Formula & Space group & System & Method & Remark & Result \\
\hline
shortite Na$_2$Ca$_2$(CO$_3$)$_3$ & - & electron carriers & HSE06 + spin-orbit coupling & - & maximum PF/τ at room temperature 3.5 ×10¹⁰ W/(m K² s); maximum PF/τ at 600 K 9.4 ×10¹⁰ W/(m K² s); maximum PF/τ at 900 K 16 ×10¹⁰ W/(m K² s) \\
zinc-blende BeTe & - & free holes & r2SCAN + spin-orbit coupling & - & maximum PF/τ at room temperature 5.6 ×10¹⁰ W/(m K² s); maximum PF/τ at 600 K 16 ×10¹⁰ W/(m K² s); maximum PF/τ at 900 K 32 ×10¹⁰ W/(m K² s) \\
tetragonal Na$_3$PS$_4$ & - & free holes & HSE06 + spin-orbit coupling & - & peak thermoelectric power factor per relaxation time at room temperature for a thermopower magnitude of 100 μV/K or more 13 ×10¹⁰ W/(m K² s) \\
orthorhombic CdSiAsP & I2$_1$2$_1$2$_1$ & free holes & r2SCAN + spin-orbit coupling & - & peak thermoelectric power factor per relaxation time at room temperature for a thermopower magnitude of 100 μV/K or more 18 ×10¹⁰ W/(m K² s) \\
trigonal Ca$_3$ZnGe$_5$O$_{14}$ & P321 & electron carriers & r2SCAN + spin-orbit coupling & - & maximum PF/τ at room temperature 2.6 ×10¹⁰ W/(m K² s); maximum PF/τ at 600 K 7.1 ×10¹⁰ W/(m K² s); maximum PF/τ at 900 K 13 ×10¹⁰ W/(m K² s) \\
inverse perovskite Sr$_3$SnO & - & electron carriers & HSE06 + spin-orbit coupling & - & peak thermoelectric power factor per relaxation time at room temperature for a thermopower magnitude of 100 μV/K or more 2.9 ×10¹⁰ W/(m K² s); peak thermoelectric power factor per relaxation time at 600 K for a thermopower magnitude of 100 μV/K or more 9.6 ×10¹⁰ W/(m K² s) \\
monoclinic BaP$_2$ & P2$_1$/c & free holes & r2SCAN + spin-orbit coupling & The undoped crystal's own electrons and holes change the coefficient by 10 μV/K or more up to 10¹⁸ per cm³ at 600 K and up to 10¹⁹ at 900 K, and the second set's often at heavier doping and lower temperature too. Those values hang on the gap, and on giving electrons and holes the same relaxation time. r2SCAN usually makes a gap too narrow. HSE06 gives these bands a gap of 1.12 eV & maximum PF/τ at room temperature 13 ×10¹⁰ W/(m K² s); maximum PF/τ at 600 K 34 ×10¹⁰ W/(m K² s); maximum PF/τ at 900 K 49 ×10¹⁰ W/(m K² s) \\
tetragonal Ca$_3$ZnON$_2$ & P4/mmm & electron carriers & r2SCAN + spin-orbit coupling & The undoped crystal's own electrons and holes change the coefficient by 10 μV/K or more up to 10¹⁹ per cm³ at 900 K, and the second set's often at heavier doping and lower temperature too. Those values hang on the gap, and on giving electrons and holes the same relaxation time. r2SCAN usually makes a gap too narrow. HSE06 gives these bands a gap of 1.47 eV & maximum PF/τ at room temperature 12 ×10¹⁰ W/(m K² s); maximum PF/τ at 600 K 28 ×10¹⁰ W/(m K² s); maximum PF/τ at 900 K 42 ×10¹⁰ W/(m K² s) \\